crystal; functional; remark; result; experimental value
Fm-3m NaBr(100) on P-421m BaS3(001), fit 2; r2SCAN+rVV10; -; "work of separation per unit area 0.174 J/m2; shortest nearest-neighbour distance across the interface 3.05 angstrom; dipole-induced potential shift at the interface -0.222 eV"; -
Co2FeAl(100) (Fm-3m) grown on InGaN2(100) (Pmc2_1) [wurtzite (11-20)]; r2SCAN+rVV10; this method failed a lab check: work of separation; work of separation per unit area 2.49 J/m2; -
Au(001) on BN(0001) (layered boron nitride structure); r2SCAN+rVV10; this method failed its lab check; "interface separation energy 0.51 J/m2; adhesion energy W_ad (capped at twice the metal's surface energy) 0.51 J/m2; wetting angle θ 129 °"; Au on BN (cubic): work of adhesion = 0.189 J/m² (polycrystal, liquid metal, high pressure high temperature contact, from solidified droplets, wetting angle)
RuO2(110) (P4_2/mnm) grown on NbIr3(100) (Pm-3m), lattice match 2; r2SCAN+rVV10; -; "work of separation per unit area 3.68 J/m2; shortest nearest-neighbour distance across the interface 1.85 angstrom; work function of RuO2 minus that of NbIr3 0.465 eV"; -
LiPd(0001) (P-6m2) grown on GeAsSe(001) (Pnna); r2SCAN+rVV10; this method failed a lab check: work of separation; work of separation per unit area 1.47 J/m2; -
NbIr3(111) (Pm-3m) grown on MgB9N(0001) (R-3m); r2SCAN+rVV10; this method failed a lab check: work of separation; work of separation per unit area 5.92 J/m2; -
Te(10-10) (P3_121) grown on NaF(100) (Fm-3m); r2SCAN+rVV10; -; "work of separation per unit area 0.184 J/m2; shortest nearest-neighbour distance across the interface 3.23 angstrom; dipole-induced potential shift at the interface 0.362 eV"; -
Cu3Au(111) (Pm-3m) grown on Ru(0001) (P6_3/mmc); r2SCAN+rVV10; -; "work of separation per unit area 4.18 J/m2; shortest nearest-neighbour distance across the interface 2.65 angstrom; work function of Cu3Au minus that of Ru -0.258 eV"; -
Bi2Te2S(0001) (R-3m) grown on Cs2HgO2(001) (I4/mmm); r2SCAN+rVV10; -; "work of separation per unit area 0.22 J/m2; shortest nearest-neighbour distance across the interface 3.82 angstrom"; -
R-3m Bi(0001) on P2/c LuTaO4(010); r2SCAN+rVV10; this method failed a lab check: work of separation; work of separation per unit area 0.336 J/m2; -
WN(0001) (P-6m2) grown on Mg(0001) (P6_3/mmc); r2SCAN+rVV10; -; "work of separation per unit area 4.04 J/m2; shortest nearest-neighbour distance across the interface 2.07 angstrom; work function of WN minus that of Mg 3.31 eV"; -
Cmc21 Ag2GeS3(010) on P63/mmc MoSe2(0001); r2SCAN+rVV10; -; "work of separation per unit area 0.308 J/m2; shortest nearest-neighbour distance across the interface 3.24 angstrom; dipole-induced potential shift at the interface 0.103 eV"; -
Pm-3m Pd3Sn(100) on Pm-3m KMnF3(100); r2SCAN+rVV10; this method failed a lab check: work of separation; work of separation per unit area 1.05 J/m2; -
WC(10-10) (P-6m2) grown on TiAlN2(001) (P4/mmm) [rock salt (100)]; r2SCAN+rVV10; -; "work of separation per unit area 4.00 J/m2; shortest nearest-neighbour distance across the interface 2.00 angstrom; work function of WC minus that of TiAlN2 2.82 eV"; -
Ge2Sb2Te5(0001) (P-3m1) grown on Lu2Si2O7(010) (C2/m); r2SCAN+rVV10; -; "work of separation per unit area 0.44 J/m2; shortest nearest-neighbour distance across the interface 3.03 angstrom; dipole-induced potential shift at the interface 0.26 eV"; -
Pbam Pb3O4(100) on Fd-3m Si(111), fit 2; r2SCAN+rVV10; -; "work of separation per unit area 3.10 J/m2; shortest nearest-neighbour distance across the interface 1.62 angstrom; dipole-induced potential shift at the interface 0.0793 eV"; -
InTe(111) (Fm-3m) grown on CaAl4O7(110) (C2/c); r2SCAN+rVV10; this method failed a lab check: work of separation; work of separation per unit area 0.91 J/m2; -
Co(110) (Fm-3m) grown on Nb5Si3(110) (I4/mcm); r2SCAN+rVV10; -; "work of separation per unit area 4.49 J/m2; shortest nearest-neighbour distance across the interface 2.38 angstrom; work function of Co minus that of Nb5Si3 0.456 eV"; -
Cmcm Zr3AlN(021) on P42/mnm GeO2(110); r2SCAN+rVV10; this method failed a lab check: work of separation; work of separation per unit area 3.06 J/m2; -
YF3(101) (Pnma) grown on CdSe(11-20) (P6_3mc); r2SCAN+rVV10; -; "work of separation per unit area 0.323 J/m2; shortest nearest-neighbour distance across the interface 2.40 angstrom; dipole-induced potential shift at the interface -0.262 eV"; -
W5Si3(110) (I4/mcm) grown on HfTe2(0001) (P-3m1); r2SCAN+rVV10; -; "work of separation per unit area 1.05 J/m2; shortest nearest-neighbour distance across the interface 2.77 angstrom; work function of W5Si3 minus that of HfTe2 -0.207 eV"; -
Co2MnSi(111) (Fm-3m) grown on W(111) (Pm-3n); r2SCAN+rVV10; -; "work of separation per unit area 6.32 J/m2; shortest nearest-neighbour distance across the interface 2.42 angstrom; work function of Co2MnSi minus that of W -0.15 eV"; -
TiRe(100) (Pm-3m) grown on Cu(100) (Fm-3m), lattice match 4; r2SCAN+rVV10; -; "work of separation per unit area 4.05 J/m2; shortest nearest-neighbour distance across the interface 2.45 angstrom; work function of TiRe minus that of Cu -0.0678 eV"; -
CdS(110) (F-43m) grown on SnF3(100) (Fm-3m); r2SCAN+rVV10; -; "work of separation per unit area 0.49 J/m2; shortest nearest-neighbour distance across the interface 2.48 angstrom; dipole-induced potential shift at the interface -0.29 eV"; -
Cr(110) on Ti-ended Ti2AlC(0001) (211 MAX structure); r2SCAN+rVV10; -; "interface separation energy 4.32 J/m2; adhesion energy W_ad (capped at twice the metal's surface energy) 4.32 J/m2; interfacial distance 2.42 angstrom"; -
P63/mmc Ti(0001) on F-43m GaSb(111)A, fit 2; r2SCAN+rVV10; this method failed a lab check: work of separation; work of separation per unit area 2.80 J/m2; -
Pnma Ir2Si(010) on Pnma Pd3B(001); r2SCAN+rVV10; -; "work of separation per unit area 3.75 J/m2; shortest nearest-neighbour distance across the interface 2.04 angstrom; work function of Ir2Si minus that of Pd3B 0.23 eV"; -
In2Ge2O7(010) (C2/m) grown on MgTiO3(0001) (R-3); r2SCAN+rVV10; -; "work of separation per unit area 1.77 J/m2; shortest nearest-neighbour distance across the interface 1.89 angstrom; dipole-induced potential shift at the interface 1.59 eV"; -
I4/mcm Mo2B(101) on Pm-3m MgPd(110); r2SCAN+rVV10; -; "work of separation per unit area 3.11 J/m2; shortest nearest-neighbour distance across the interface 2.43 angstrom; work function of Mo2B minus that of MgPd -0.06 eV"; -
P63/mmc Be(0001) on I-42d CuBS2(101), fit 3; r2SCAN+rVV10; this method failed a lab check: work of separation; work of separation per unit area 1.56 J/m2; -
NaCl(110) (Fm-3m) grown on P(010) (Cmce); r2SCAN+rVV10; -; "work of separation per unit area 0.252 J/m2; shortest nearest-neighbour distance across the interface 3.19 angstrom; dipole-induced potential shift at the interface 0.0978 eV"; -
Fd-3m HfW2(111) on Fm-3m CoSi2(110), fit 2; r2SCAN+rVV10; -; "work of separation per unit area 4.99 J/m2; shortest nearest-neighbour distance across the interface 2.38 angstrom; work function of HfW2 minus that of CoSi2 -1.30 eV"; -